Simulation summary

Formula  Space group  Case  Method  Remark  Result
PtTaCl6  C2/m  -  r2SCAN+rVV10  -  density 5.017 g/cm³; mean distance to the nearest neighbour 2.337 Å; lattice constant a 11.88 Å; lattice constant b 6.567 Å; lattice constant c 5.491 Å; β of the conventional cell 114.5 °
Te-Ge-Se glass (26 at.% Ge and 24 at.% Se, balance Te)  -  -  r2SCAN+rVV10  a learned potential made the glass  density 5.00 g/cm³
NiFe5O8  C2/m  -  r2SCAN+U  -  density 5.23 g/cm³
CuMo4O12  P-1  -  r2SCAN+U  -  density 4.39 g/cm³; energy above competing phases 37 meV/atom; states at Fermi level 0.08 per eV per atom
As-Ge-S-Se glass (27 at.% Ge, 27 at.% S and 15 at.% Se, balance As)  -  -  r2SCAN+rVV10  a learned potential made the glass  density 4.017 g/cm³; Young's modulus 25.303 GPa; mean coordination 2.847; mean bond length 2.382 Å; formation energy -0.096 eV/atom
Mg2ZrO3  I-4m2  -  r2SCAN  -  density 4.81 g/cm³; energy above competing phases 129 meV/atom; cohesive energy 5.76 eV/atom; states at Fermi level 0.13 per eV per atom
CuSnP  Cmcm  -  r2SCAN+rVV10  -  density 5.61 g/cm³; energy above competing phases 164 meV/atom; cohesive energy 3.65 eV/atom; states at Fermi level 0.18 per eV per atom
Se-As-Ga glass (27 at.% As and 8 at.% Ga, balance Se)  -  -  a learned potential  -  density 4.334 g/cm³; number density 33.839 atoms/nm³; mean coordination 2.472
SrLaPd2P2  P-3m1  -  r2SCAN  -  density 6.422 g/cm³; mean distance to the nearest neighbour 2.688 Å; lattice constant a 4.211 Å; lattice constant c 8.440 Å; mean distance from the Pd site to its 3 nearest neighbours 2.432 Å
Sc2CoCuSn2  Pmc21  -  r2SCAN+rVV10  -  density 6.70 g/cm³; energy above competing phases 68 meV/atom; cohesive energy 4.58 eV/atom; states at Fermi level 0.27 per eV per atom
ordered Ge0.5Sn0.5ZrC  I-4m2  -  r2SCAN  -  density 5.669 g/cm³; mean distance to the nearest neighbour 2.269 Å; lattice constant a 3.481 Å; lattice constant c 19.23 Å; mean distance from the Zr site to its 2 nearest neighbours 2.152 Å
HfIr6Sn  Cmmm  Cmmm order  r2SCAN  -  density 19.51 g/cm³; mean distance to the nearest neighbour 2.769 Å; lattice constant a 5.593 Å; lattice constant b 16.78 Å; lattice constant c 7.894 Å